According to DFT-r2SCAN, CrAu7 (space group P4/mmm) (remark: another spin order may be lower) has a total magnetic moment of 4.47 μB/formula unit. According to DFT-r2SCAN, CsPbO(CO3) (space group Cm, #8) has a total magnetic moment of 0.00 μB/formula unit. According to DFT-r2SCAN, HoIn2O4Cl (space group P4/mmm, #123) (remark: doubtful: the cell isn't fully relaxed; another spin order may be lower) has a total magnetic moment of 4.01 μB/formula unit. At the DFT-r2SCAN level, the thulium iridium boride Tm2Ir5B4 (space group Fmmm, #69) (remark: 4f moments left out) shows a total magnetic moment of 0.00 μB/formula unit.